* Cu3TaTe3Se [R3m]: GW (G0W0@r2SCAN) quasiparticle weight at the valence band maximum 0.75, quasi-particle pole strength at the conduction band bottom 0.75
* Cu2GaCrO4 [P-3m1]: GW (G0W0@r2SCAN) quasiparticle weight at the valence band maximum 0.69, quasi-particle pole strength at the conduction band bottom 0.75
* Y3Cu3Sb4 [I-43d]: GW (G0W0@r2SCAN) quasiparticle weight at the valence band maximum 0.77, quasi-particle pole strength at the conduction band bottom 0.76
* CdCu$_{2}$GeSTe$_{3}$ [Cm, monoclinic]: GW (G0W0@HSE06) quasiparticle weight at the valence band maximum 0.76, quasi-particle pole strength at the conduction band bottom 0.78
* pyrite-type ruthenium ditelluride: GW (G0W0@HSE06) quasiparticle weight at the valence band maximum 0.76, quasi-particle pole strength at the conduction band bottom 0.81
* arsenopyrite-type RhP2 [P21/c]: GW (G0W0@r2SCAN) quasiparticle weight at the valence band maximum 0.77, quasi-particle pole strength at the conduction band bottom 0.76
* AuCrSe2 [R-3m]: GW (G0W0@r2SCAN) quasiparticle weight at the valence band maximum 0.77, quasi-particle pole strength at the conduction band bottom 0.70
* barium hexafluorotitanate (BaTiF$_{6}$) [R$\bar{3}$m, rhombohedral]: GW (G0W0@r2SCAN) quasiparticle weight at the valence band maximum 0.77, quasi-particle pole strength at the conduction band bottom 0.77